Simulation summary

[HSE] Cr1 Mn3 Na1 Te5 in No. 40: calculated E_g = 0.47 eV
[sX-LDA] As1 Ca1 In2 in No. 123: calculated E_g = 0.00 eV